DFT results

Crystal & Space group & Functional & Result \\
\hline
V2PaYO8 & I-4m2 & r²SCAN & cell volume (24 atoms) 323.5 Å³; volume per atom 13.48 Å³ \\
Au2SiTe3 & Imm2 & r²SCAN+rVV10 & cell volume 349.4 Å³; number of formula units Z 2; volume per atom 29.12 Å³ \\
Sr2Au4Ga3Sb & P-4m2 & r²SCAN & cell volume 225.1 Å³; number of atoms in the cell 10; volume per atom 22.51 Å³ \\
ordered Sn0.5Ge0.5O2 & Cmmm & SevenNet-0 (machine-learned potential) & cell volume (12 atoms) 133.8 Å³; volume per atom 11.15 Å³ \\
Ta3Mo5 & Pmmm & AM05 & cell volume (Z = 1) 128.3 Å³; volume per atom 16.03 Å³ \\
sodium indate & R-3m & revTPSS & cell volume (hexagonal axes, Z = 3) 150.8 Å³ \\
PtSc2Te2 & P-3m1 & r²SCAN & cell volume 141.8 Å³; number of formula units Z 1 \\
tantalum disulphide & P4_2/mnm & HSE06 & cell volume 120.0 Å³; number of atoms in the cell 6 \\
GaNi8P2 & P-1 & r²SCAN & cell volume (Z = 1) 120.3 Å³ \\
VNb3B4O16 & P-4m2 & r²SCAN & cell volume 208.1 Å³; number of atoms in the cell 24 \\
Cd2SSe & P-4m2 & LAK & cell volume 113.7 Å³; number of formula units Z 1 \\
ZrHfGe2Si2 & C2 & MACE-MPA-0 (machine-learned potential) & cell volume 204.1 Å³; number of formula units Z 2; volume per atom 17.01 Å³ \\
ordered In0.25Ga0.5Al0.25Sb & I-4 & HSE06 & cell volume 487.2 Å³; number of atoms in the cell 16 \\
TlKMg2Cs2Te4 & Cm & PBEsol & cell volume (Z = 2) 810.3 Å³; volume per atom 40.51 Å³ \\
Mn2CoKBr8 & P2/m & r²SCAN+U+rVV10 & cell volume 333.1 Å³; number of atoms in the cell 12 \\
PbGeF6 & Fm-3m & r²SCAN & cell volume (32 atoms) 613.4 Å³ \\